As measured, Fe1.5Ge (alloy, Ni2In type, P63/mmc) has a saturation moment per atom of 0.84 μB. r2SCAN meta-GGA gives Fe3Ge2 in P-6m2 a total magnetic moment per atom of 1.40 μ_B/atom.